compound	symmetry	theory	result	measured
FeSb2	I4/mcm, No. 140	r²SCAN	theoretical density 8.08 g/cc; signed distance to the hull of all other phases (positive above) 247 meV/atom; cohesive energy 3.00 eV per atom; electronic DOS g(EF) 0.44 per eV per atom	FeSb2 (seinajokite, marcasite type, Pnnm): density 8.27 g/cm³
PtMoO4	C2/c, No. 15	r²SCAN	volume per atom 13.8 Å³/atom	-